First-principles data

Mg2BN2Cl (space group Imm2) by r2SCAN meta-GGA -> shear modulus 25 GPa, Young's modulus 68 GPa
Ba2Cr3O4Cl2 (space group I4/mmm, No. 139) by r2SCAN meta-GGA (remark: the magnetic order is undecided) -> largest atomic moment 2.89 μB, magnetisation 0.00 T
Pb3Zn17S17 (space group P3m1, No. 156) by GGA-PBEsol -> density 5.02 g/cm³, states at Fermi level 0.04 per eV per atom
Tl3VSe4 (space group I-43m, No. 217) by r2SCAN+rVV10 -> formation energy -0.6 eV/atom
Ra2YSbO6 (space group Fm-3m, No. 225) by r2SCAN+rVV10 -> lowest optical vibration at Γ 93 cm⁻¹, highest vibration at Γ, with the longitudinal shift 733 cm⁻¹
HfVTaN3 (space group P3m1, No. 156) by DFT-LDA -> formation energy -1.6 eV/atom
Ti4Co7Ge6 (space group Im-3m) by r2SCAN meta-GGA -> density 7.90 g/cm³, cohesive energy 4.84 eV/atom
YRhSi2 (space group Cmcm, No. 63) by r2SCAN meta-GGA -> net magnetic moment 0.0 μB/atom